Ca5Ir3O12 [No. 189] by r2SCAN -> phonon contribution to the Helmholtz free energy (T = 50 K) 64 meV atom⁻¹, phonon contribution to the Helmholtz free energy (T = 100 K) 63 meV atom⁻¹, phonon contribution to the Helmholtz free energy (T = 200 K) 55 meV atom⁻¹, phonon contribution to the Helmholtz free energy (T = 298 K) 40 meV atom⁻¹, phonon contribution to the Helmholtz free energy (T = 600 K) -45 meV atom⁻¹, phonon contribution to the Helmholtz free energy (T = 1000 K) -212 meV atom⁻¹
Bi2MnSbO8 [Cmmm] by r2SCAN+U -> theoretical band gap including spin-orbit coupling 0.00 eV
BeCdSeTe2Zn [No. 5] by PBEsol -> average volume per atom 25.8 Å^3/atom
CaMn4S8 [No. 166] by r2SCAN -> unscreened plasma frequency 1.33 eV, v_F,rms 2.11 ×10⁵ m/s, ρλ 65.0 ×10⁻¹⁶ Ω m², smallest intraband plasma frequency 1.24 eV, ω_p,max 1.37 eV, product of resistivity and electron mean free path along the most favourable axis 60.0 ×10⁻¹⁶ Ω m²
CN3O2Ti6 [No. 12] by r2SCAN -> stiffness matrix element C11 467 GPa, stiffness matrix element C12 161 GPa, stiffness matrix element C13 158 GPa, stiffness matrix element C22 451 GPa, stiffness matrix element C23 165 GPa, stiffness matrix element C33 457 GPa
CaNb2O6 (calcium metaniobate) [No. 12] by r2SCAN -> theoretical energy gap 4.18 eV
C12H9GdN2O8 [No. 9] by r2SCAN+rVV10 -> NN H–O separation 0.98 Å, NN H–C separation 1.08 Å, NN C–O separation 1.25 Å, NN N–C separation 1.33 Å, NN Gd–O separation 2.32 Å
PPd6Sn2 [No. 157], C_i⁰ defect, simulation box of 27 atoms by HISS -> electronic DOS in a window of about ±0.4 eV centered on the Fermi energy 0.262 states/eV per atom
Ag(111) (Fm-3m) deposited on GaP(111)B (F-43m) by r2SCAN+rVV10 -> smallest cross-interface atomic separation 2.58 Å, interface dipole potential -1.25 eV
Si2TiW [No. 31] by LDA -> electronic DOS in a window of about ±0.2 eV centered on the Fermi energy 0.479 states/eV per atom
CdHgSe4Zn2 [No. 8], [100] axis strained uniaxially by -1% by HSE06 -> lowest optical phonon frequency at Γ (imaginary shown as negative) 28.58 cm^-1
bismuthinite (bismuth sulfide) by r2SCAN+rVV10 shifted to the HSE06 gap -> theoretical E_onset − E_g 0.19 eV, photon energy at which the direct absorption coefficient reaches 10 μm⁻¹ 2.43 eV, α_direct at λ = 589 nm 0.58 per μm, ideal solar cell efficiency for a 0.5 μm thick absorber with direct absorption only 18.5 %